Ca3UO6 (R-3, no. 148) was studied in DFT-r2SCAN, where its phonon entropy Sph(50 K) equals 11 J/(mol K), its phonon entropy Sph(100 K) equals 46 J/(mol K), its phonon entropy Sph(200 K) equals 133 J/(mol K), its phonon entropy Sph(298 K) equals 207 J/(mol K), its phonon entropy Sph(600 K) equals 362 J/(mol K) and its phonon entropy Sph(1000 K) equals 485 J/(mol K).
La8RuRh5 (I-4, no. 82) was studied in DFT-r2SCAN, where its ΔE_hull equals 22 meV per atom, its cohesive energy of the solid equals 5.28 eV atom⁻¹, its DOS at EF equals 0.49 per eV per atom, its unrenormalised electronic heat capacity coefficient equals 16.1 mJ/(mol K²) and its density ρ equals 7.93 g/cm³.
Within a learned potential, harmonic, at constant volume, without any electrons' part, on a structure that the potential relaxed and DFT didn't, Ag8Cd3Zn12Ga8SnS32 (P1) is found to have a harmonic heat capacity at 298 K by a learned potential of 1446 J/(mol K).
Within PBEsol+DMFT, the (0001) surface of Co3Ni3Cu (P6_3/m, no. 176) (10.0 Å thick layer) is found to have an electronic specific-heat coefficient γ of 178.99 mJ/(mol K²).